Simulation summary

Li5Pt [P-62m]
functional: MACE-MPA-0 (machine-learned potential)
lowest zone-center optical phonon frequency (negative if imaginary): 126.1 cm^-1